First-principles data

r²SCAN run on MnLi2Te2 in R3m finished: magnetic moment per atom = 0.0 μB per atom
r²SCAN run on Zn3AmAs3 in P63/mmc finished: magnetic moment per atom = 0.0 μB per atom
HSE06+D3 run on AlN in Fm-3m finished: magnetic moment per atom = 0.0 μB per atom
r²SCAN run on AuPt4U in F-43m finished: magnetic moment per atom = 0.0 μB per atom